Computed values

TiV4W (space group F-43m, No. 216), (110) surface plane
functional: DFT (r2SCAN)
surface energy: 2.78 J/m²

Cs2HgWCl6 (space group R-3m)
functional: hybrid DFT (HSE06)
computed least direct gap: 1.56 eV

CsVTeO5 (space group P21/c, No. 14)
functional: r2SCAN+rVV10
magnetic moment: 0.00 μB per atom

CrFe3Si4 (space group Im-3m, No. 229)
functional: DFT (r2SCAN)
bulk modulus: 251 GPa

WMoSi3C5 (space group R3m, No. 160)
functional: r2SCAN+rVV10
remark: doubtful: it includes the strain energy of another functional's geometry
formation energy: 0.14 eV per atom

F (space group I4/m, No. 87)
functional: rev-vdW-DF2
volume: 15.3 Å³ per atom

CsMgInBr2Cl4 (space group C2, No. 5)
functional: HSE06+BSE
binding energy of the lowest direct exciton: 1.572 eV
energy of the lowest bright exciton: 3.365 eV
refractive index at 589 nm with excitons: 1.857

SrCa2Ag2Sn2 (space group R-3m, No. 166)
functional: DFT (r2SCAN)
permittivity at 633 nm (ε1): 18
permittivity at 633 nm (ε2): 23

CaGeSe2 (space group P21/m, No. 11)
functional: r2SCAN+rVV10
field gradient Vzz (Ca): 0.99 ×10²¹ V/m²
field gradient's asymmetry (Ca): 0.46
quadrupole coupling size (Ca): 0.981 MHz
highest NQR line (Ca): 0.205 MHz
field gradient Vzz (Ge): 5.97 ×10²¹ V/m²
field gradient's asymmetry (Ge): 0.29

LiMg3InTeSe4 (space group P1)
functional: r2SCAN+rVV10
bulk modulus: 40 GPa

Ti6Ni7Ga16 (space group Fm-3m, No. 225)
functional: DFT (r2SCAN)
phonon energy below which half of the resistivity at 77 K lies: 10 meV

Na3Ga(PO4)2 (space group P-1, No. 2)
functional: DFT (r2SCAN)
elastic constant (C11): 88.0 GPa
elastic constant (C12): 28.8 GPa
elastic constant (C13): 37.1 GPa
elastic constant (C22): 106 GPa
elastic constant (C23): 32.4 GPa
elastic constant (C33): 91.3 GPa

BaF2(111) with a TiN(100) overlayer, fit 3
functional: r2SCAN+rVV10 with HSE06 band edges
remark: this method failed a lab check: a barrier's change between two metals on one substrate
electron barrier: 1.47 eV
hole barrier: 7.37 eV

Ba3Bi(BO3)3 (space group R-3, No. 148)
functional: DFT (r2SCAN)
isochoric specific heat at 298 K: 0.355 J/(g K)

Al2BiSb (space group I-42d)
functional: r2SCAN+rVV10
band centre from the valence band top (filled shells, Sb 5s): -9.64 eV
electrons per atom (filled shells, Sb 5p): 3.6
band centre from the valence band top (filled shells, Sb 5p): -2.80 eV

Sr3LaTe4 (space group Cmmm, No. 65)
functional: r2SCAN+rVV10
bulk modulus: 42 GPa

KCr3O8 (space group C2/m, No. 12)
functional: r2SCAN+U
bulk modulus: 34 GPa

ordered Mg0.25Hg0.75S (space group P-43m, No. 215)
functional: HSE06 + SOC
undoped conductivity over relaxation time (900 K): 0.0020 ×10¹⁸ per Ω m s

Li4MgN3H3 (space group Imm2, No. 44)
functional: DFT (r2SCAN)
formation energy: -0.65 eV per atom

LaMnGe3 (space group Cmmm, No. 65)
functional: DFT (r2SCAN)
electrons per atom (filled shells, Ge 4s): 1.4
band centre from the Fermi level (filled shells, Ge 4s): -8.78 eV
electrons per atom (filled shells, Ge 4p): 2.8
band centre from the Fermi level (filled shells, Ge 4p): -3.02 eV

RbCuUSe3 (space group Cmcm)
functional: r2SCAN+rVV10
electron density of states mass: 4.7 m_e
effective density of conduction states at 300 K: 2.5e+20 per cm³
distance to the next conduction band of its spin: 0.13 eV
distance to the conduction bottom of the other spin: 0.99 eV
hole mass: 5.0 m_e
hole density of states mass: 3.6 m_e

Mg8In5Sn (space group I-4, No. 82)
functional: DFT (r2SCAN)
permittivity at 633 nm (ε1): -30
permittivity at 633 nm (ε2): 22

Ba2Ag2In (space group C2/m, No. 12)
functional: DFT (r2SCAN)
reflectance (450 nm): 50 %
reflectance (550 nm): 57 %
reflectance (633 nm): 55 %
reflectance (650 nm): 57 %

KCaI2Br (space group P1, No. 1), +3% biaxial strain in the (001) plane, other dimensions held
functional: evGW0@r2SCAN
computed smallest direct gap: 6.461 eV